{"compound": "Ac2 O7 Ti2", "space_group": "Fd3̄m", "method": "r2SCAN+U", "net magnetization [μ_B/atom]": 0.00}
{"compound": "Cu12 S13 Sb4", "space_group": "I4̄3m", "method": "vdW-DF-cx", "net magnetization [μ_B/atom]": 0.00}
{"compound": "N3 Th1 V1", "space_group": "R3c", "method": "r2SCAN meta-GGA", "net magnetization [μ_B/atom]": 0.00}
{"compound": "Ba1 Hf2 N3", "space_group": "P3̄m1", "method": "r2SCAN meta-GGA", "net magnetization [μ_B/atom]": 0.00}